Calculated properties

| Compound | Space group | Case | Theory | Remark | Result |
|---|---|---|---|---|---|
| Fddd RuGa2(001) on Fm-3m SrF2(111) | - | - | r²SCAN+rVV10 | - | ideal work of separation (W_sep) 0.441 J/m^2; shortest interatomic distance across the interface 2.50 Å; potential step due to the interface dipole 0.956 eV |
| Y2VMoSi2C | Cm | - | r²SCAN | - | barycentre of the filled part of the Si 3p band referenced to the Fermi energy -2.90 eV; number of electrons in occupied 2p states per C atom 3.3; barycentre of the filled part of the C 2p band referenced to the Fermi energy -3.04 eV |
| Ca2Sn3O8 | C2/m | -1% strain applied along the [010] axis | r²SCAN | - | lowest ω_opt(Γ) (< 0 if imaginary) 120.7 1/cm; relative permittivity ε_r (electronic contribution, averaged over directions) 3.435; zero-frequency electronic refractive index (directional average) 1.853 |
| Tl2O2ClI | Pmm2 | - | HSE06+D3(BJ) | - | computed electronic band gap 0.69 eV |
| Zr76Ni24 metallic glass | - | - | r²SCAN | a learned potential made the glass | material density 6.92 g cm⁻³ |
| TaNbGe4 | C2/m | neutral Ta-on-Nb antisite, 48 atoms per supercell | r²SCAN | - | density of states N(E) averaged over approximately E_F ± 0.4 eV 0.280 states/eV per atom |
| MnCo2Al3 (1 0 0) | P4/mmm | outermost layer a half layer of Al, subsurface MnCo2 | r²SCAN | - | surface energy 2.46 J/m^2 |
| ZnIn2SeS3 | P2/m | p-type conduction | HSE06 + spin-orbit coupling | - | peak thermoelectric power factor per relaxation time at 300 K 6.1 ×10¹⁰ W/(m K² s); peak thermoelectric power factor per relaxation time at 600 K 18 ×10¹⁰ W/(m K² s); peak thermoelectric power factor per relaxation time at 900 K 28 ×10¹⁰ W/(m K² s) |
| CuNbO3 | P21/c | - | r²SCAN + spin-orbit coupling | The undoped crystal's own electrons and holes change the coefficient by 10 μV/K or more up to 10¹⁸ per cm³ at 600 K and up to 10²⁰ at 900 K, and the second set's often at heavier doping and lower temperature too. Those values, of which some even have their sign reversed, hang on the gap, and on giving electrons and holes the same relaxation time. r2SCAN usually makes a gap too narrow. HSE06 gives these bands a gap of 1.80 eV | ratio of electrical conductivity to relaxation time along the highest-conductivity axis at 600 K without doping 0.0071 ×10¹⁸ per Ω m s; ratio of electrical conductivity to relaxation time along the highest-conductivity axis at 900 K without doping 0.18 ×10¹⁸ per Ω m s; undoped σ/τ along the second-best conducting axis at 600 K 0.0070 ×10¹⁸ per Ω m s; undoped σ/τ along the second-best conducting axis at 900 K 0.17 ×10¹⁸ per Ω m s; σ/τ (no doping, third principal direction, T = 600 K) 0.0027 ×10¹⁸ per Ω m s; σ/τ (no doping, third principal direction, T = 900 K) 0.085 ×10¹⁸ per Ω m s |
| chalcopyrite CuGaTe2 | I-42d | +3% uniaxial strain along [100], other dimensions held | HISS+SOC | without LO-TO splitting | highest optical phonon frequency at Γ 209 1/cm |
| MgCN2 | Pnma | - | HSE06+BSE | - | E_B of the lowest-lying direct exciton 1.252 eV; energy of the lowest optically active exciton 4.949 eV; index of refraction n at a wavelength of 589 nm accounting for electron-hole attraction 1.905 |
| SrPt2Ge2 | I4/mmm | - | r²SCAN | - | absorption cross section per unit volume of a small sphere in water from 400 to 700 nm 29 μm²/μm³; absorption cross section per unit volume of a small sphere in water from 700 to 1350 nm 5.5 μm²/μm³ |